When the (101̄2) face of GaPtZn₂ in P6₃/mmc (PtZn termination above Zn₂Ga₂) is calculated with r²SCAN, the WF is 4.5 eV.

When the (311) surface of C15 LuRh2 in Fd-3m (ending in Rh over Lu) is calculated with r²SCAN, the WF is 4.1 eV.

When the (0001) face of Ga₄LaSr in P6/mmm (2 Ga termination above La) is calculated with r²SCAN, the WF is 4.4 eV.

We ran r2SCAN+rVV10 on a sheet of Mn2Ga2Se5 (two layers, parallel, Se over a deeper Se) and found that its WF is 4.1 eV.

We ran r²SCAN on the (100) face of AsCuGeZr in P4/nmm (AsCuGeZr termination above AsCuGeZr) and found that its WF is 4.5 eV.

We ran r²SCAN on the (110) surface of NbAs in I41md and found that its WF is 4.0 eV.

We ran r²SCAN on the (101) surface of LaRhPd in Imma (ending in La over Rh2Pd) and found that its WF is 1.9 eV.

We ran HISS on the (112̄0) face of CGe₆Si in R3m (5.7 Å thick) (remark: doubtful: this k-mesh is coarse for a metal) and found that its WF is 4.9 eV.

We ran GGA-PBEsol on the (112̄0) face of CoCuPt₂ in R3m (6.7 Å thick) and found that its WF is 4.9 eV.

When the (10-10) surface of Ca9Sn3N2 in P-3m1 (ending in CaSn over 2 Ca) is calculated with r²SCAN, the WF is 3.5 eV.

We ran r²SCAN on the (111) face of CdNNi₃ in Pm3̄m (Ni₃Cd termination above N) and found that its WF is 5.0 eV.

When the (110) face of Co₂GeLi in Fm3̄m (Co2GeLi termination above Co2GeLi) is calculated with r²SCAN, the WF is 3.7 eV.